Computed values

(1 1 0)-oriented As2BRb3 surface (C2/c), 6.5 Å thin film / PBEsol+D3 / surface ionization energy 2.3 eV